{"compound": "In₆WO₁₂", "space_group": "R3̄, #148", "method": "an optimally tuned hybrid (PBE-based, with a spin-orbit correction)", "calculated lowest direct band gap minus fundamental band gap from the optimally tuned hybrid [eV]": 0.00}